First-principles data

We ran r2SCAN on Ca2Pd4Ge3Sb (P-4m2) and found that its partial DOS of Ca 3d states at E<sub>F</sub> per eV and Ca atom is 0.32, its partial DOS of Pd 4d states at E<sub>F</sub> per eV and Pd atom is 0.28, its partial DOS of Ge 4s states at E<sub>F</sub> per eV and Ge atom is 0.066, its partial DOS of Ge 4p states at E<sub>F</sub> per eV and Ge atom is 0.54, its partial DOS of Sb 5s states at E<sub>F</sub> per eV and Sb atom is 0.058 and its partial DOS of Sb 5p states at E<sub>F</sub> per eV and Sb atom is 0.39.

When monoclinic CuBiF<sub>8</sub> (C2/m) is calculated with HSE06+D3, the volume is 13.7 Å3/atom.

We ran r2SCAN on HfFeCo (Imma) and found that its real relative permittivity (n² − k²) at 633 nm is -0.42 and its ε<sub>2</sub> at 633 nm is 30.

We ran r2SCAN on L21 GaTiCo<sub>2</sub> and found that its unscreened Drude plasma frequency ħω_p is 3.79 eV, its ħω of the lowest plasmon is 16.34 eV, its fraction of incident sunlight absorbed by an opaque specimen is 49 %, its visible light transmission (VLT) through a 10 nm film is 19 % and its average imaginary part of the interband relative permittivity (800–2500 nm) is 13.

When AgCd2AlS4 (Cm) is calculated with HSE06, the formation energy is -0.78 eV/atom.

When monoclinic Gd<sub>3</sub>Si<sub>2</sub>O<sub>6</sub>Cl<sub>5</sub> (C2/m) is calculated with r2SCAN, the separation of the two highest valence bands in the VBM spin channel is 0.00 eV.

When orthorhombic SnMn<sub>2</sub>PbO<sub>8</sub> (Cmmm) is calculated with r2SCAN+U, the average phonon frequency of the Pb atoms is 143 cm⁻¹, the average phonon frequency of the Mn atoms is 316 cm⁻¹, the average phonon frequency of the Sn atoms is 207 cm⁻¹ and the average phonon frequency of the O atoms is 449 cm⁻¹.

We ran r2SCAN on CuCl (Fm-3m) and found that its avg. Bader vol. (Cu) is 12.1 Å^3 and its avg. Bader vol. (Cl) is 20.7 Å^3.

When the (10-11) surface of Sc4AgGaAl2 (R-3m) (ending in Ag over Sc and, on the other side, ending in Sc over Al, Sc and Ga) is calculated with r2SCAN, the avg. surface energy γ<sub>s</sub> is 1.54 J/m2 and the mean surface stress (f<sub>xx</sub> + f<sub>yy</sub>)/2 (tension positive) is 1.4 N/m.

We ran r2SCAN on monoclinic Pd<sub>8</sub>Sb<sub>2</sub>P (C2/m) and found that its principal component of the electric field gradient at the antimony site is 5.27 ×10²¹ V/m², its electric field gradient asymmetry η at the antimony nucleus is 0.74, its Sb quadrupolar coupling magnitude is 69.2 MHz, its position of the highest-frequency peak in the antimony NQR spectrum is 19.1 MHz, its principal component of the electric field gradient at the phosphorus site is 4.15 ×10²¹ V/m² and its electric field gradient asymmetry η at the phosphorus nucleus is 0.30.

We ran r2SCAN with HSE06's shift on hafnium scandium lanthanum oxide glass (Hf<sub>0.49</sub>Sc<sub>0.35</sub>La<sub>0.16</sub>O<sub>1.745</sub>) (remark: a learned potential made the glass) and found that its calculated Tauc gap is 5.40 eV and its index of refraction at 633 nm is 2.082.

When orthorhombic Ni<sub>3</sub>Co<sub>3</sub>PtMn (Amm2) (at the lattice parameters of MnFeCo<sub>3</sub>Ni<sub>3</sub>) is calculated with r2SCAN, the magnetic moment per atom is 1.41 μB/atom.

We ran r2SCAN+U on SrCo2Fe(PO4)3 (Imma) and found that its separation of the two highest valence bands in the VBM spin channel is 0.00 eV.

When Mg on Sc's site in BaSc2Si3O10 (P21/m) is calculated with r2SCAN with HSE06 band edges, the unpaired electron count at charge +1 is 0.00, the unpaired electron count at charge 0 is 1 and the unpaired electron count at charge -1 is 0.00.

We ran r2SCAN on CaMn2Ge2 (I4/mmm) and found that its plasma frequency is 1.37 eV, its square root of the mean-square Fermi velocity is 2.43 ×10⁵ m/s, its resistivity–mean free path product (ρλ) is 66.8 ×10⁻¹⁶ Ω m², its smallest intraband plasma frequency is 1.29 eV, its Drude plasma energy (maximum over directions) is 1.41 eV and its resistivity × MFP along the best axis is 63.9 ×10⁻¹⁶ Ω m².

When tetragonal AlZn<sub>2</sub>AgTe<sub>4</sub> (I-42m) is calculated with r2SCAN, the CBM shift per unit temperature at 300 K excluding lattice expansion is -0.17 meV/K, the ZPR_c at fixed lattice constants is -18 meV and the CB edge energy shift ΔE<sub>c</sub> at 300 K excluding lattice expansion is -59 meV.